First-principles data

Mn12Si5 (R32) was studied in PBEsol+DMFT, where its electronic specific-heat coefficient γ equals 253.0 mJ/(mol K²).
Within r2SCAN, La2ZnIn8 (P4/mmm, no. 123) is found to have an E_hull of 28 meV/atom, an E_coh per atom of 3.01 eV per atom, a Fermi-level density of states of 0.42 per eV per atom, a Sommerfeld constant without mass enhancement of 10.9 mJ/(mol K²) and a density ρ of 7.28 g/cm³.
Within r2SCAN+rVV10, BaFe2Se3 (Pm, no. 6) is found to have a S_vib at 50 K of 40.8 J/(mol K), a S_vib at 100 K of 97.8 J/(mol K), a S_vib at 200 K of 181.8 J/(mol K), a S_vib at 298 K of 237.0 J/(mol K), a S_vib at 600 K of 339.0 J/(mol K) and a S_vib at 1000 K of 414.6 J/(mol K).
Within r2SCAN+rVV10, Tl4TeSe2 (Cmcm, no. 63) is found to have an E_hull of 32 meV/atom, an E_coh per atom of 2.82 eV per atom, a Fermi-level density of states of 0.13 per eV per atom, a Sommerfeld constant without mass enhancement of 2.24 mJ/(mol K²), a density ρ of 8.05 g/cm³ and a ΔEf with SOC of -0.293 eV per atom.
Within PBEsol+DMFT, Sc2ZrTiCo4 (P4/mmm, no. 123) is found to have an electronic specific-heat coefficient γ of 36.096 mJ/(mol K²).
Within r2SCAN, SrLaPd (C2/m) is found to have an E_hull of 80 meV/atom, an E_coh per atom of 3.76 eV per atom, a Fermi-level density of states of 0.74 per eV per atom, a Sommerfeld constant without mass enhancement of 5.25 mJ/(mol K²) and a density ρ of 5.44 g/cm³.
a-SiBCN (atomic ratio Si:B:C:N = 62:22:10:6, 2.080 g/cc) was studied in r2SCAN+rVV10 (remark: a learned potential made the glass), where its vibrational entropy S_vib at room temperature equals 1.95 k_B per atom and its phonon zero-point energy equals 80.6 meV/atom.
Within r2SCAN+rVV10, amorphous hafnium titanium zinc oxide (Ti/(Hf+Ti+Zn) = 0.27, Zn/(Hf+Ti+Zn) = 0.06) (remark: a learned potential made the glass) is found to have a vibrational entropy S_vib at room temperature of 2.38 k_B per atom and a phonon zero-point energy of 69.1 meV/atom.
amorphous Ca70Ti20La10 was studied in r2SCAN (remark: a learned potential made the glass; the alloy has partly unmixed; some cells are partly ordered), where its DOS(EF) equals 1.3 per eV per atom and its Sommerfeld constant from the bare density of states equals 3.6 ×10⁻⁴ k_B/K per atom.
Mn2TeS6 (C2/m, no. 12) was studied in r2SCAN+rVV10, where its heat capacity at 50 K and constant volume equals 38.7 J/(mol K), its heat capacity at 100 K and constant volume equals 108.0 J/(mol K), its heat capacity at 200 K and constant volume equals 180.0 J/(mol K), its heat capacity at 298 K and constant volume equals 202.5 J/(mol K), its heat capacity at 600 K and constant volume equals 218.7 J/(mol K) and its heat capacity at 1000 K and constant volume equals 222.3 J/(mol K).
Within PBEsol+DMFT, MgTaRh2(110) surface (P4/mmm, no. 123) (4.3 Å thick layer) is found to have an electronic specific-heat coefficient γ of 7.292 mJ/(mol K²).
Within r2SCAN, TiRh2 (Pnma, no. 62) is found to have an E_hull of 0.0 meV/atom, an E_coh per atom of 5.97 eV per atom, a Fermi-level density of states of 0.46 per eV per atom, a Sommerfeld constant without mass enhancement of 3.24 mJ/(mol K²) and a density ρ of 9.86 g/cm³.
Within PBEsol+DMFT, Pt5Ni7 (Pmmm, no. 47) is found to have an electronic specific-heat coefficient γ of 119.48 mJ/(mol K²).
Within PBEsol+DMFT, HfV2Mn3 (P4/mmm, no. 123) is found to have an electronic specific-heat coefficient γ of 26.358 mJ/(mol K²).
Sr2La4Bi3N2 (I4/mmm, no. 139) was studied in r2SCAN+rVV10, where its E_hull equals 71 meV/atom, its E_coh per atom equals 4.76 eV per atom, its Fermi-level density of states equals 0.28 per eV per atom, its Sommerfeld constant without mass enhancement equals 7.3 mJ/(mol K²), its density ρ equals 6.89 g/cm³ and its ΔEf with SOC equals -1.288 eV per atom.
Within PBEsol+DMFT, vanadium diphosphide (VP2) (P6/mmm, no. 191) is found to have an electronic specific-heat coefficient γ of 9.474 mJ/(mol K²).